Formula, Space group, Theory, Calculated E_onset − E_g [eV], Direct optical absorption onset E_onset at 10 μm⁻¹ [eV], Absorption coefficient at 589 nm from direct transitions [per μm], Maximum theoretical PV efficiency for a 0.5-micrometer-thick absorber (direct absorption only) [%]
Ba3FeSbO7, I4mm, r²SCAN+U shifted to the HSE06 gap, 0.77, 4.18, 0.00, 1.5
Sn3GeO5, P2_1, r²SCAN shifted to the HSE06 gap, 0.51, 3.08, 0.00, 5.9
Rb2HgPb, Cmcm, r²SCAN shifted to the HSE06 gap+SOC, 0.18, 1.30, 70, 16.0
C11H8N2, P-1, r²SCAN+rVV10 shifted to the HSE06 gap, 0.08, 3.28, 0.00, 2.3
In3AsSe3, Pmn2_1, r²SCAN+rVV10 shifted to the HSE06 gap, 0.45, 2.69, 5.5, 22.7
Zr2NiRuBi2, I-42d, r²SCAN shifted to the HSE06 gap, 0.70, 1.70, 30, 13.5
SrCu2O3, Cmmm, r²SCAN shifted to the HSE06 gap, 0.35, 3.62, 0.00, 1.0
Na3Y2NpS6, C2/m, r²SCAN shifted to the HSE06 gap, 0.09, 2.68, 0.00, 17.2
Ba2LuInSe5, Cmc2_1, r²SCAN+rVV10 shifted to the HSE06 gap, 0.11, 3.50, 0.23, 17.4
CsAg3F6, P1, r²SCAN shifted to the HSE06 gap, 0.03, 2.39, 0.00, 18.1
CuAuAl2O4, P-6m2, r²SCAN shifted to the HSE06 gap+SOC, 0.38, 2.53, 0.00, 10.0
CaLaCuS3, Pnma, r²SCAN shifted to the HSE06 gap, 0.13, 2.95, 0.00, 11.1
WMo2Te6, P3m1, r²SCAN+rVV10 shifted to the HSE06 gap, 0.21, 1.57, 27, 28.0
Li2CuFeO4, P2/m, r²SCAN+U shifted to the HSE06 gap, 0.26, 2.61, 0.88, 15.4
C12H14Cl2I4N2Pb, P2_1/c, r²SCAN shifted to the HSE06 gap+SOC, 0.00, 2.93, 0.00, 18.5
Cs2CuBr4, P4/mmm, r²SCAN+rVV10 shifted to the HSE06 gap, 0.03, 2.32, 0.00, 9.2